Simulation summary

With r²SCAN, we obtain for rubidium metavanadate (#57) a conventional cell volume (Z = 4) of 344.2 Å³.

Calculations on CsCoS2 (I-42d) with r²SCAN yield a conventional cell volume of 424.8 Å³, a number of formula units Z of 4 and a volume per atom of 26.55 Å³.